hybrid DFT (HSE06) run on cesium potassium sodium selenide CsKNa2Se2 in P21/m, #11 finished: unit cell volume = 380.1 Å³, number of formula units Z = 2
DFT-LDA run on Cr4OS3Cl4 in Pmm2 finished: cell volume V = 213.7 Å³, number of atoms in the cell = 12
PBE+U run on InFeO3 in Pm-3m (remark: doubtful) finished: unit cell volume (5 atoms) = 57.25 Å³
PET-OMAD-S (machine-learned potential) run on Cu3AgZn2Si2Te8 in C2 finished: unit cell volume (32 atoms) = 861.0 Å³
DFT (PBEsol) run on intermetallic WRh7 in Fm-3m, #225 finished: volume of the unit cell = 438.7 Å³, number of atoms in the cell = 32
PET-MAD-S 1.6 (machine-learned potential) run on GaAl3N3P in Cm, #8 finished: unit cell volume (Z = 2) = 205.0 Å³
DFT (r2SCAN) run on Chevrel-phase PbMo6Se6S2 finished: unit cell volume (hexagonal axes, Z = 3) = 946.8 Å³
DFT (r2SCAN) run on potassium sodium chloride K2NaCl3 in P-3m1, #164 finished: unit cell volume = 167.4 Å³, number of atoms in the cell = 6
SevenNet-l3i5 (machine-learned potential) run on HfGeO4 in Cmmm, #65 finished: cell volume V (12 atoms) = 134.7 Å³, volume per atom = 11.23 Å³
HSE06+D3 run on ScSCl in R3m, #160 finished: volume of the conventional unit cell (hexagonal axes) = 265.2 Å³, number of atoms in the cell = 9
CHGNet 0.3.0 (machine-learned potential) run on GeZrO3 in Amm2 finished: unit cell volume = 148.0 Å³, number of atoms in the cell = 10
DFT (r2SCAN) run on K3Rb2AuO2Te in P-4m2, #115 finished: conventional cell volume = 283.8 Å³, number of atoms in the cell = 9
DFT (r2SCAN) run on intermetallic Zr3Rh2IrGa3 in P-62m, #189 finished: unit cell volume = 153.3 Å³, number of atoms in the cell = 9
DFT (PBEsol) run on Y3Ge2Si2 in P-1, #2 finished: unit-cell volume (Z = 1) = 143.7 Å³
DFT (r2SCAN) run on CdZn4Se3Te2 in R3m finished: conventional cell volume (hexagonal axes) = 785.1 Å³, number of formula units Z = 3
DFT (r2SCAN) run on strontium yttrium tungsten oxide Sr2YWO6 in P21/c, #14 finished: unit cell volume = 278.2 Å³, number of formula units Z = 2
DFT (r2SCAN) run on Ag2AuPS4 in Fmm2 finished: volume of the unit cell = 713.6 Å³, number of formula units Z = 4
DFT (PBEsol) run on lutetium tantalum oxide Lu3TaO7 in C2221, #20 finished: unit cell volume = 557.8 Å³, number of formula units Z = 4
r2SCAN+rVV10 run on Mo2SeS3 in P3m1 finished: unit-cell volume = 112.0 Å³, number of formula units Z = 1
HSEsol run on chalcopyrite LiGaTe2 finished: unit cell volume (16 atoms) = 465.0 Å³, volume per atom = 29.06 Å³
DFT (PBE) run on titanium cadmium carbide Ti3CdC in Pm-3m, #221 finished: unit cell volume (5 atoms) = 76.18 Å³
DFT (PBE) run on Zn2STe in P3m1 finished: volume of the conventional unit cell = 101.4 Å³, number of formula units Z = 1
r2SCAN+rVV10 run on TlF in Pbcm finished: cell volume (Z = 4) = 163.1 Å³
DFT (PBEsol) run on intermetallic LuY4 in I4/m, #87 finished: cell volume V = 300.9 Å³, number of formula units Z = 2, volume per atom = 30.09 Å³
DFT (r2SCAN) run on In in Cmcm, #63 finished: unit cell volume (4 atoms) = 106.3 Å³
MACE-MPA-0 (machine-learned potential) run on SrPb2B3P3O15 in C2, #5 finished: unit cell volume (Z = 2) = 587.8 Å³, volume per atom = 12.24 Å³
BEEF-vdW run on intermetallic AuZn5 in P-62m, #189 finished: conventional cell volume (6 atoms) = 94.71 Å³
WC run on CrB-type YSi in Cmcm, #63 finished: volume of the conventional unit cell (Z = 4) = 169.1 Å³
DFT (r2SCAN) run on gadolinium magnesium iron hydride GdMgFeH6 in F-43m, #216 finished: volume of the unit cell (Z = 4) = 303.5 Å³
DFT (r2SCAN) run on La2ThO4Cl2 in I4/mmm, #139 finished: cell volume V (Z = 2) = 322.0 Å³
DFT (r2SCAN) run on LaCu2AsN in Cmcm, #63 finished: volume of the conventional unit cell (20 atoms) = 312.4 Å³
DFT (PBEsol) run on HfSi2O6 in C2, #5 finished: volume of the unit cell = 279.6 Å³, number of atoms in the cell = 18, volume per atom = 15.53 Å³